Nb8Ag intermetallic (I4/mmm) by GFN1-xTB (tight binding) => unit cell volume 326.0 Å³, number of atoms in the cell 18
C7H11NO5 (P-1) by HSE06+D3(BJ) => volume of the conventional unit cell 423.5 Å³, number of formula units Z 2
RbAsCl3F (P1) by DFT (PBEsol) => unit-cell volume (6 atoms) 180.2 Å³
hafnium indium gallium carbide Hf8In3GaC4 (Imm2) by DFT (PBEsol) => cell volume V 540.5 Å³, number of formula units Z 2
Sc2Te3 (scandium(III) telluride) (R-3c) by PET-MAD-S 1.6 (machine-learned potential) => unit cell volume (hexagonal axes) 920.1 Å³, number of atoms in the cell 30
Ga6AlN7 (R3m) by PET-MAD-S 1.6 (machine-learned potential) => cell volume (hexagonal axes, Z = 3) 472.0 Å³
LaNbO4 (lanthanum niobate) (Cmc21) by r2SCANh => conventional cell volume 326.2 Å³, number of atoms in the cell 24
α-magnesium sesquicarbide by DFT (PBEsol) => cell volume V 124.9 Å³, number of atoms in the cell 10